DFT results

r2SCAN + SOC predicts that TiHfS4 (space group C2/m) (remark: The undoped crystal's own electrons and holes change the coefficient by 10 μV/K or more up to 10¹⁸ per cm³ at 600 K and up to 10¹⁹ at 900 K, and the second set's often at heavier doping and lower temperature too. Those values hang on the gap, and on giving electrons and holes the same relaxation time. r2SCAN usually makes a gap too narrow. HSE06 gives these bands a gap of 1.09 eV) has a smallest principal value of intrinsic σ/τ at 300 K of 6.1e-05 ×10¹⁸ per Ω m s, a smallest principal value of intrinsic σ/τ at 600 K of 0.050 ×10¹⁸ per Ω m s and a smallest principal value of intrinsic σ/τ at 900 K of 0.62 ×10¹⁸ per Ω m s. HSE06 hybrid DFT predicts that UInPb2S6 (space group R3) has a theoretical band gap E_g of 1.96 eV. r2SCAN meta-GGA predicts that Rh3LaB2 (space group P6/mmm) has a B 2p electron count per atom (filled states) of 2.4 and a barycentre of the filled part of the B 2p band referenced to the Fermi energy of -4.11 eV. PET-OMat-S (machine-learned potential) gives Cu2Sc (space group Imma) a formation energy per atom of -0.23 eV atom⁻¹.